At the r²SCAN level, orthorhombic Ba1 Cu1 O1 S1 in Pmmm, #47 shows a unit-cell volume (4 atoms) of 80.49 Å³.
According to GGA-PBEsol, LiCuInAlSe4 in I-4 has a unit-cell volume of 372.6 Å³ and a number of formula units Z of 2.
At the r2SCAN+rVV10 level, trigonal Cl6 Pb1 Sb1 Tl1 in P-31c, #163 shows a unit-cell volume (18 atoms) of 587.9 Å³.
According to r²SCAN, orthorhombic Al1 In2 N2 P1 in Imm2, #44 has a unit-cell volume (12 atoms) of 199.7 Å³.
According to HSE, tetragonal Al1 Li1 Se4 Ti1 in I-4, #82 has a unit-cell volume of 365.3 Å³, a number of atoms in the cell of 14 and a volume per atom of 26.09 Å³.
At the DFT-LDA level, rhombohedral Cs1 Nb1 O3 in R3m, #160 shows a unit-cell volume (hexagonal axes, Z = 3) of 213.9 Å³.
At the r²SCAN level, Zr3MoIr2 in Cmmm shows a unit-cell volume (Z = 2) of 214.9 Å³ and a volume per atom of 17.91 Å³.
At the r²SCAN level, cubic Mn3 Pt1 in Pm-3m, #221 (remark: doubtful) shows a unit-cell volume of 60.88 Å³ and a number of atoms in the cell of 4.